{"compound": "Y7AsS5", "space_group": "Cmcm", "method": "r²SCAN", "mean Bader effective charge QB of Y [e]": 1.56, "mean Bader effective charge QB of As [e]": -2.21, "mean Bader effective charge QB of S [e]": -1.74}
{"compound": "tetragonal AuNb4Ta4", "space_group": "I4/mmm, no. 139", "method": "r²SCAN", "hyperbolic window width [eV]": 0.00, "average interband dielectric loss factor ε″ over the 800–2500 nm band": 56}
{"compound": "hexagonal Zn3Rh2La", "space_group": "P6/mmm, no. 191", "method": "PET-MAD-S 1.6 (machine-learned potential)", "minimum optical phonon frequency ω_min at the Γ point (imaginary modes negative) [cm-1]": 86.58}
{"compound": "tetragonal ordered Hg0.25Mg0.75S", "space_group": "P-4m2, no. 115", "method": "rSCAN", "mean atomic volume [Å3/atom]": 23}
{"compound": "monoclinic EuNa2IO6", "space_group": "P2_1/c, no. 14", "method": "r²SCAN", "formation enthalpy [eV/atom]": -1.6}
{"compound": "ReAu5Bi3Sb3As6", "space_group": "P-3", "system": "(11-21) surface", "method": "r²SCAN", "remark": "perhaps lowered by a distortion", "surface energy γ [J m-2]": 0.5}
{"compound": "monoclinic Cu2GeTe3", "space_group": "Cm, no. 8", "system": "tin atom occupying a germanium lattice site, site fraction 1/5", "method": "PET-OMAD-S (machine-learned potential)", "substitution energy E_sub [eV]": -0.2}
{"compound": "rhombohedral GaPt2Sr", "space_group": "R-3m, no. 166", "method": "r²SCAN", "hyperbolic window width [eV]": 0.00, "average interband dielectric loss factor ε″ over the 800–2500 nm band": 38}
{"compound": "tetragonal InZn4Ba2Si3", "space_group": "P-4m2, no. 115", "method": "r²SCAN", "C_abs/V of a small sphere in water (400–700 nm) [μm²/μm³]": 11, "C_abs/V of a small sphere in water (700–1350 nm) [μm²/μm³]": 6.7}
{"compound": "α-LaB3O6", "system": "small hole polaron", "method": "r²SCAN", "trapping energy [eV]": 0.64, "height of the level above the top of the valence band [eV]": 1.94, "lattice distortion energy [eV]": 1.30, "activation energy for hopping [eV]": 0.28}
{"compound": "hexagonal Hf4AuN3", "space_group": "P6_3/mmc, no. 194", "method": "r²SCAN", "ε1 at 633 nm": -9.5, "ε2 at 633 nm": 15}
{"compound": "triclinic Pb2Se5", "space_group": "P1, no. 1", "method": "r²SCAN+rVV10", "C11 [GPa]": 58.5, "C12 [GPa]": 17.6, "C13 [GPa]": 7.3, "C22 [GPa]": 61.1, "C23 [GPa]": 20.1, "C33 [GPa]": 65.5}
{"compound": "triclinic EuPdI4O12", "space_group": "P1, no. 1", "method": "r²SCAN", "Vzz(Eu) [×10²¹ V/m²]": 13.5, "ηQ(Eu)": 0.58, "absolute value of eQV_zz/h at the europium nucleus [MHz]": 296, "highest pure quadrupole resonance frequency of europium [MHz]": 83.9}
{"compound": "Cu (100)/SrN2O6 (100) junction", "method": "r²SCAN+rVV10", "shortest interatomic distance across the interface [Å]": 2.07, "interface dipole barrier [eV]": -0.0446}
{"compound": "β-In0.25Ga1.75O3/β-Al0.25In0.5Ga1.25O3 on β-Ga2O3(010)", "method": "a dielectric-dependent hybrid + SOC", "conduction band offset ΔEc (positive if lower in the first layer) [eV]": -0.0941, "theoretical band gap Eg of the first layer [eV]": 4.85, "theoretical band gap Eg of the second layer [eV]": 4.58}
{"compound": "tetragonal CuIrNi6", "space_group": "P4/mmm, no. 123", "method": "r²SCAN", "theoretical band-gap energy [eV]": 0.0}
{"compound": "rhombohedral Cs2B12Br12", "space_group": "R-3, no. 148", "method": "r²SCAN+rVV10", "C15 [GPa]": 1.0}
{"compound": "CdSnSe", "space_group": "P3m1", "method": "r²SCAN", "minimum optical phonon frequency ω_min at the Γ point (imaginary modes negative) [cm-1]": 60.08}
{"compound": "SrIrSi", "space_group": "P213", "system": "193Ir Mössbauer spectrum", "method": "r²SCAN", "Ir isomer shift relative to Ir metal [mm/s]": 1.62}
{"compound": "MgNiSi", "space_group": "P4/nmm", "system": "neutral Mg interstitial, 48-atom cell", "method": "HSE12s", "remark": "doubtful: a label or description may not fit the structure that was computed", "DOS near EF (about ±0.4 eV) [states/eV per atom]": 0.353}
{"compound": "trigonal Mo6TlO17", "space_group": "P-3m1, no. 164", "system": "(0001) face, top layer half a layer of Tl, then O", "method": "r²SCAN", "work function [eV]": 4.7}
{"compound": "Mo5O12F3", "space_group": "P1", "method": "r²SCAN+U", "shortest Mo–O bond length [Å]": 1.74, "shortest Mo–F bond length [Å]": 1.99}
{"compound": "BiPtAlO6", "space_group": "P-31c", "system": "at 300 K", "method": "r²SCAN", "lattice thermal conductivity along the a axis within a single 100 nm grain [W/mK]": 9.2, "phonon thermal conductivity in the b direction inside one 100 nm grain [W/mK]": 9.2, "lattice thermal conductivity along the c axis within a single 100 nm grain [W/mK]": 10}
{"compound": "rhombohedral ordered Ga0.5Al0.5N", "space_group": "R-3m, no. 166", "system": "3 GPa", "method": "TPSSh", "theoretical smallest valence-to-conduction band gap at the same k-point [eV]": 4.000}
{"compound": "monoclinic CrYBr6", "space_group": "C2, no. 5", "method": "r²SCAN+U+rVV10", "Vzz(Y) [×10²¹ V/m²]": 2.38, "ηQ(Y)": 0.33, "Vzz(Cr) [×10²¹ V/m²]": -0.54, "ηQ(Cr)": 0.46, "absolute value of eQV_zz/h at the chromium nucleus [MHz]": 1.94, "highest pure quadrupole resonance frequency of chromium [MHz]": 1.00}
{"compound": "Ba2GaSbS5", "space_group": "Pnma", "method": "r²SCAN+rVV10", "DOS effective mass md* of the conduction band [m0]": 1.5, "conduction band effective density of states Nc at 300 K [cm^-3]": 4.6e+19, "energy of the next conduction band above the lowest one [eV]": 0.00, "mh [m0]": 1.7, "valence-band density-of-states effective mass [m0]": 6.8, "effective valence band density of states (300 K) [cm^-3]": 4.4e+20}
{"compound": "FeCoPd6", "space_group": "P4/mmm", "system": "-0.75% biaxial strain in the (001) plane", "method": "EAM (force field)", "total energy per atom referenced to zero strain [meV per atom]": 0.887, "average in-plane stress (tensile positive) [GPa]": -1.375}
{"compound": "tetragonal ZrOS", "space_group": "P4/nmm, no. 129", "system": "temperature: 300", "method": "HSE", "component of the lattice thermal conductivity tensor along c at 300 K (DFT-HSE06, BTE) [W/mK]": 11.31}
{"compound": "La2Rh3Ge", "space_group": "R-3m", "method": "GGA-PBEsol", "single-crystal elastic constant C33 [GPa]": 263.9, "single-crystal elastic constant C44 [GPa]": 12.88, "ħω_p (directional average) [eV]": 4.355, "intraband plasma frequency ωp (E ∥ ab) [eV]": 3.842, "Drude plasma energy ħω_p along the c axis [eV]": 5.233, "direction-averaged ρλ [10⁻¹⁶ Ω m²]": 13.80}
{"compound": "monoclinic C3H5LiO4", "space_group": "P2_1/c, no. 14", "method": "HSE", "theoretical band-gap energy [eV]": 6.8}
{"compound": "cubic MgBa2TeO6", "space_group": "Fm-3m, no. 225", "method": "rSCAN", "mean atomic volume [Å3/atom]": 13}
{"compound": "BaTiIrO6", "space_group": "P312", "system": "at 600 K", "method": "r²SCAN", "median phonon mean free path for heat conduction [nm]": 7.5, "median group speed of heat-conducting phonon modes [km/s]": 2.5, "median τph (heat carriers) [ps]": 3.2}